DFT (r2SCAN) gives orthorhombic CrCuTeO6 in Pnn2 a total spin moment of 1.00 μB/formula unit.
DFT (r2SCAN) gives tetragonal Al5Zr2Si in P-4m2 a total spin moment of 0.00 μB/formula unit.
DFT (r2SCAN) predicts that rhombohedral TaFeMn2O6 in R3 has a total spin moment of 0.00 μB/formula unit.
DFT (r2SCAN) gives Pa2Os6B in Fm-3m a total spin moment of 0.00 μB/formula unit.
DFT (r2SCAN) gives trigonal IrTeCl in P3m1 a total spin moment of 0.00 μB/formula unit.
r2SCAN+U gives cubic perovskite FeBaO3 a total spin moment of 4.01 μB/formula unit.
DFT (r2SCAN) predicts that hexagonal Ti4SiN3 in P63/mmc has a total spin moment of 0.00 μB/formula unit.
DFT (r2SCAN) gives rhombohedral Zn6Ir5 in R-3m a total spin moment of 0.00 μB/formula unit.